DFT results

HoRh3C in Pm-3m, p-type conduction by HSE06 => highest power factor over relaxation time (300 K) 29 ×10¹⁰ W/(m K² s), highest power factor over relaxation time (600 K) 120 ×10¹⁰ W/(m K² s), highest power factor over relaxation time (900 K) 220 ×10¹⁰ W/(m K² s)